Simulation summary

Boltzmann equation in r2SCAN+rVV10, with Al's mass set to 114.8 predicts that Al2Te2Se (Cc) (temperature: 300, mass of: Al, mass: 114.8) has a share of the lattice thermal conductivity that is tunnelling between modes at 300 K by the Boltzmann equation in r2SCAN, with one element's mass changed of 1.68 %, a share of the heat-carrying phonons' scattering that is by four-phonon collisions at 300 K by the Boltzmann equation in r2SCAN, with one element's mass changed of 10.7 %, a free path beyond which half of the heat is carried at 300 K by the Boltzmann equation in r2SCAN, with one element's mass changed of 76.3 nm, a lattice thermal conductivity along a at 300 K by the Boltzmann equation in r2SCAN, with one element's mass changed of 4.41 W/(m K), a lattice thermal conductivity along b at 300 K by the Boltzmann equation in r2SCAN, with one element's mass changed of 3.32 W/(m K) and a lattice thermal conductivity along c at 300 K by the Boltzmann equation in r2SCAN, with one element's mass changed of 4.84 W/(m K).
Boltzmann equation in r2SCAN+rVV10, with In's mass set to 10 predicts that InGa7Se11 (P1) (temperature: 300, mass of: In, mass: 10.0) has a share of the lattice thermal conductivity that is tunnelling between modes at 300 K by the Boltzmann equation in r2SCAN, with one element's mass changed of 6.00 %, a share of the heat-carrying phonons' scattering that is by four-phonon collisions at 300 K by the Boltzmann equation in r2SCAN, with one element's mass changed of 10.0 %, a free path beyond which half of the heat is carried at 300 K by the Boltzmann equation in r2SCAN, with one element's mass changed of 68.4 nm, a lattice thermal conductivity along a at 300 K by the Boltzmann equation in r2SCAN, with one element's mass changed of 2.77 W/(m K), a lattice thermal conductivity along b at 300 K by the Boltzmann equation in r2SCAN, with one element's mass changed of 2.34 W/(m K) and a lattice thermal conductivity along c at 300 K by the Boltzmann equation in r2SCAN, with one element's mass changed of 2.58 W/(m K).